CaPdAu4 (Amm2)
functional: BEEF-vdW
conventional cell volume (12 atoms): 256.3 Å³
volume per atom: 21.36 Å³

orthorhombic Nb2TaW2 (#63)
functional: r2SCAN+rVV10
conventional cell volume: 338.0 Å³
number of atoms in the cell: 20

triclinic ClInS4Sb2 (#2)
functional: r²SCAN
conventional cell volume (Z = 1): 193.3 Å³
volume per atom: 24.17 Å³

Ti3N (R-3c)
functional: r²SCAN
conventional cell volume (hexagonal axes): 330.2 Å³
number of atoms in the cell: 24
volume per atom: 13.76 Å³

nevskite (BiSe) (#164)
functional: PBE+D3(BJ)
conventional cell volume: 348.3 Å³
number of atoms in the cell: 12

monoclinic Cl2INa (#15)
functional: HSE06
conventional cell volume (16 atoms): 513.6 Å³

BaCaPt3O8 (R3m)
functional: SevenNet-0 (machine-learned potential)
conventional cell volume (hexagonal axes, 39 atoms): 576.1 Å³

trigonal O2SSbY (#156)
functional: PBEsol
conventional cell volume (Z = 1): 82.21 Å³
volume per atom: 16.44 Å³